{"compound": "AgHf2", "space_group": "I4/mmm, No. 139", "method": "LAK", "cell volume [Å³]": 129.0, "number of atoms in the cell": 6}
{"compound": "AlNi4", "space_group": "Imma, No. 74", "method": "PBEsol", "cell volume [Å³]": 218.4, "number of atoms in the cell": 20}
{"compound": "BaCuFeCmO5", "space_group": "P4mm", "method": "r2SCAN+U", "cell volume (9 atoms) [Å³]": 119.1}
{"compound": "BiCuF6", "space_group": "C2/m, No. 12", "method": "r2SCAN+rVV10", "cell volume (Z = 2) [Å³]": 196.2}